Simulation summary

formula	symmetry	functional	remark	result
KVPO4·H2O	Pmn21	r²SCAN+U	-	DOS effective mass md* of the conduction band 0.49 mₑ; conduction band effective density of states Nc at 300 K 8.6e+18 cm⁻³; energy difference from the first conduction band to the next with the same spin 1.09 eV; effective mass (holes) 15 mₑ; m*_DOS,h 12 mₑ; effective density of states in the valence band at 300 K 9.9e+20 cm⁻³
hexagonal HfZrNbN3	P6_3mc	optB88-vdW	doubtful: it includes the strain energy of another functional's geometry	E_form -1.77 eV per atom